Q: What does HSE give for monoclinic Hg1 Mg2 S4 Zn1 [Cm, no. 8]?
A: The cell volume is 363.0 Å³ and the number of formula units Z is 2.

Q: What does vdW-DF3-opt2 give for monoclinic Hf1 Nb3 S8 [C2/m, no. 12]?
A: The cell volume is 468.6 Å³ and the number of formula units Z is 2.

Q: What does r²SCAN+U give for CdCoF6 [R-3]?
A: The volume of the conventional unit cell (hexagonal axes) is 299.8 Å³ and the number of formula units Z is 3.

Task: estimate the r²SCAN+rVV10 result for tetragonal Ni5 Pt1 [P4/mmm, no. 123].
Answer: volume of the unit cell 68.13 Å³ and number of atoms in the cell 6